At the r2SCAN with HSE06 band edges level, a S monovacancy (V_S) in Cu₆Zn₃Sn₃Se₄S₈ (space group Cm) (site 2a at 0.03 0 0.08, in the growth that favours it most) (remark: further charges may be stable) shows a formation energy with Fermi level in mid gap of 1.20 eV.

At the r2SCAN with HSE06 band edges level, an O monovacancy (V_O) in BaCa₂(CO₃)₂F₂ (space group Cmcm) (site 16h at 0.2 0.16 0.13, in the growth that favours it most) (remark: further charges may be stable) shows a formation energy with Fermi level in mid gap of 1.87 eV.

At the r2SCAN+rVV10 with HSE06 band edges level, a Se interstitial (Seᵢ) in MgZnSe₂ (space group P3m1) (in the growth that favours it most) shows a formation energy with Fermi level in mid gap of 1.46 eV.

At the r2SCAN+rVV10 with HSE06 band edges level, a La dopant on a Hg site (La_Hg) in MgHgSn₂P₄ (space group I-4) (in the growth that favours it most) shows a formation energy with Fermi level in mid gap of 1.36 eV.

At the r2SCAN with HSE06 band edges level, a Ca monovacancy (V_Ca) in Ca₅Si₂N₆ (space group C2/m) (site 4h at 0 0.24 0.5, in the growth that favours it most) shows a formation energy with Fermi level in mid gap of 1.55 eV.

At the r2SCAN with HSE06 band edges level, a Ti dopant on a Ta site (Ti_Ta) in InTa(PO₄)₂(SO₄) (space group Cc) (in the growth that favours it most) (remark: further charges may be stable) shows a formation energy with Fermi level in mid gap of 0.09 eV.

According to r2SCAN with HSE06 band edges, a Cl dopant on an O site (Cl_O) in Bi₇Ta₃O₁₈ (space group P1) (site 1a at 0.12 0.51 0.43, in the growth that favours it most) has a formation energy with Fermi level in mid gap of 1.82 eV.

At the r2SCAN with HSE06 band edges level, a Si dopant on an As site (Si_As) in RhSbAs (space group P2₁/c) (in the growth that favours it most) shows a formation energy with Fermi level in mid gap of 0.71 eV.

According to r2SCAN+rVV10 with HSE06 band edges, a Te-on-Zn antisite (Te_Zn) in Zn₅Te₄S (space group Imm2) (site 2a at 0 0 0, in the growth that favours it most) has a formation energy with Fermi level in mid gap of 1.40 eV.

According to r2SCAN+rVV10 with HSE06 band edges, a La dopant on a Ba site (La_Ba) in Ba₂MgBi₂ (space group Cmc2₁) (site 4a at 0 0.03 0, in the growth that favours it most) (remark: further charges may be stable) has a formation energy with Fermi level in mid gap of -0.06 eV.

According to r2SCAN with HSE06 band edges, a C dopant on a P site (C_P) in K₂LiAlP₂ (space group Ibam) (in the growth that favours it most) has a formation energy with Fermi level in mid gap of 2.10 eV.

According to r2SCAN with HSE06 band edges, Si on B's site in CuBS2 (space group I-42d) (in the growth that favours it most) has a formation energy with Fermi level in mid gap of 1.56 eV.

According to r2SCAN with HSE06 band edges, a Tm dopant on a Ba site (Tm_Ba) in Ba₃As₂P₄O₁₆ (space group C2/c) (site 4e at 0 0.03 0.25, in the growth that favours it most) has a formation energy with Fermi level in mid gap of 1.21 eV.

According to r2SCAN with HSE06 band edges, a Na dopant on a Zr site (Na_Zr) in HfZrO₄ (HZO) (space group P2₁) (in the growth that favours it most) has a formation energy with Fermi level in mid gap of 0.05 eV.

At the r2SCAN with HSE06 band edges level, an O monovacancy (V_O) in Ba₂P₂TeO₉ (space group P-1) (site 2i at 0.47 0.7 0.81, in the growth that favours it most) (remark: further charges may be stable) shows a formation energy with Fermi level in mid gap of 2.45 eV.

According to r2SCAN+rVV10 with HSE06 band edges, a Te dopant on a Sb site (Te_Sb) in Na3As-type rubidium antimonide (in the growth that favours it most) has a formation energy with Fermi level in mid gap of -0.17 eV.

According to r2SCAN with HSE06 band edges, N on Si's site in Ca4SiN4 (space group P21/c) (in the growth that favours it most) has a formation energy with Fermi level in mid gap of 4.29 eV.

At the r2SCAN with HSE06 band edges level, an Al dopant on a Zn site (Al_Zn) in Zn₂OS (space group I-42d) (in the growth that favours it most) shows a formation energy with Fermi level in mid gap of 1.06 eV.

At the r2SCAN with HSE06 band edges level, a Br dopant on a Se site (Br_Se) in Nb₂Pd₃Se₈ (space group Pbam) (site 4h at 0.07 0.38 0.5, in the growth that favours it most) (remark: further charges may be stable) shows a formation energy with Fermi level in mid gap of 0.39 eV.

According to r2SCAN+rVV10 with HSE06 band edges, a Li dopant on a Hg site (Li_Hg) in cinnabar-type mercury selenide (space group P3₂21) (in the growth that favours it most) (remark: further charges may be stable) has a formation energy with Fermi level in mid gap of 0.32 eV.

At the r2SCAN+rVV10 with HSE06 band edges level, a Zn-on-Ag antisite (Zn_Ag) in AgZn₂InTe₄ (space group I-42m) (in the growth that favours it most) shows a formation energy with Fermi level in mid gap of 0.33 eV.

At the r2SCAN+rVV10 with HSE06 band edges level, Te on Hf's site in Hf2TeS6 (space group C2/m) (in the growth that favours it most) (remark: further charges may be stable) shows a formation energy with Fermi level in mid gap of 0.15 eV.

According to r2SCAN with HSE06 band edges, a Sr monovacancy (V_Sr) in SrS₂ (strontium disulfide) (space group I4/mcm) (in the growth that favours it most) (remark: further charges may be stable) has a formation energy with Fermi level in mid gap of -0.33 eV.

At the r2SCAN with HSE06 band edges level, an O monovacancy (V_O) in Ca₂ThSi₈O₂₀ (space group I422) (site 16k at 0.05 0.25 0.37, in the growth that favours it most) (remark: further charges may be stable) shows a formation energy with Fermi level in mid gap of 1.26 eV.